Calculated properties

According to r²SCAN+D3(BJ), Sn4H6Cl10Si4 [P-1] has a volume of the conventional unit cell of 604.4 Å³ and a number of atoms in the cell of 24. At the r²SCAN+rVV10 level, CdAg2Br2Cl2 [Pmn21] shows a volume of the conventional unit cell of 387.7 Å³, a number of atoms in the cell of 14 and a volume per atom of 27.69 Å³. At the MACE-MPA-0 (machine-learned potential) level, Ga3AlSb2As2 [Amm2] shows a volume of the conventional unit cell of 426.1 Å³ and a number of formula units Z of 2. According to HSE, indium copper bismuth antimonide (In4Cu4BiSb3) [P-43m] has a volume of the conventional unit cell (Z = 1) of 273.6 Å³. According to MACE-MPA-0 (machine-learned potential), intermetallic Au2Ag7 [P-31m] has a volume of the conventional unit cell (Z = 1) of 161.8 Å³. At the r²SCAN level, GaH6P3O6 [R-3c] shows a volume of the conventional unit cell (hexagonal axes) of 1489 Å³, a number of formula units Z of 6 and a volume per atom of 15.51 Å³. According to r²SCAN+rVV10, InCdAsTe [R3m] has a volume of the conventional unit cell (hexagonal axes) of 374.2 Å³ and a number of formula units Z of 3. At the r²SCAN level, La2B3C [Amm2] shows a volume of the conventional unit cell (12 atoms) of 226.4 Å³ and a volume per atom of 18.86 Å³. According to r²SCAN, ordered Mg0.25Cd0.75S [R-3m] has a volume of the conventional unit cell (hexagonal axes, 24 atoms) of 472.2 Å³. At the GFN1-xTB (tight binding) level, In3PAs2 [I-4m2] shows a volume of the conventional unit cell of 330.3 Å³ and a number of formula units Z of 2. At the GGA-PBE level, intermetallic V4FeAl [P4/mcc] shows a volume of the conventional unit cell (Z = 2) of 165.6 Å³. At the PET-OMat-S (machine-learned potential) level, Ta2Nb2Ru [I4/mmm] shows a volume of the conventional unit cell of 172.8 Å³ and a number of atoms in the cell of 10. At the r²SCAN level, copper cobalt tin selenide (Cu2CoSnSe4) [I-42m] shows a volume of the conventional unit cell of 362.2 Å³, a number of atoms in the cell of 16 and a volume per atom of 22.64 Å³. At the r²SCAN+U level, sodium copper oxide (NaCuO2) [Cmcm] shows a volume of the conventional unit cell of 205.9 Å³, a number of formula units Z of 4 and a volume per atom of 12.87 Å³. At the r²SCAN level, TcCrLaSrO6 [R3] shows a volume of the conventional unit cell (hexagonal axes) of 361.2 Å³ and a number of formula units Z of 3. At the GGA-PBE level, molybdenum nickel silicide (MoNiSi) [F-43m] shows a volume of the conventional unit cell of 175.9 Å³ and a number of atoms in the cell of 12.